Calculated properties

InGa3N2Sb2 (R3m)
functional: DFT-HSE06
density of states N(E) averaged over approximately EF ± 0.2 eV: 0.172 states/eV per atom

Y2ZrRh2 (Immm)
functional: DFT-r2SCAN
remark: metallic, and in good metals electrons carry most of the heat
bulk modulus divided by modulus of rigidity: 4.72
speed of longitudinal sound waves: 4.27 km/s
transverse sound velocity: 1.74 km/s
vm: 1.97 km/s
Debye characteristic temperature: 208 K
amorphous limit of the lattice thermal conductivity: 0.55 W/m·K

CsHO (Cmc21, #36), -1.5% biaxial strain in the (001) plane
functional: evGW0@r²SCAN
theoretical direct band gap: 6.670 eV

I41/amd Mo2N(100) on Fm-3m K2Se(110)
functional: r²SCAN+rVV10 with HSE06 band edges
remark: this method failed a lab check: a barrier's change between two metals on one substrate
electron barrier height: 0.25 eV
hole barrier height: 2.71 eV

Al4LaRhSi2 (I4mm, #107)
functional: DFT-r2SCAN
formation energy per atom: -0.58 eV/atom

C4H12BN (P-1, #2)
functional: r²SCAN+rVV10
zz component of the B electric-field-gradient tensor in its principal axis system: 1.69 ×10²¹ V/m²
B quadrupolar asymmetry parameter ηQ: 0.28
magnitude of the B quadrupole coupling constant: 1.66 MHz
position of the highest-frequency peak in the boron NQR spectrum: 0.842 MHz
zz component of the N electric-field-gradient tensor in its principal axis system: -4.01 ×10²¹ V/m²
N quadrupolar asymmetry parameter ηQ: 0.52

As4Pd3SnSr2 (P-4m2, #115)
functional: DFT-r2SCAN
Bader volume averaged over Sr sites: 19.0 Å^3
Bader volume averaged over Pd sites: 20.9 Å^3
Bader volume averaged over Sn sites: 23.3 Å^3
Bader volume averaged over As sites: 22.8 Å^3

ReRuB4 (Pmma)
functional: Meep, on r²SCAN
dense L/S contrast of the mask: 95.1 %
best focus (BF) difference between two pitches on the photomask: 5.3 nm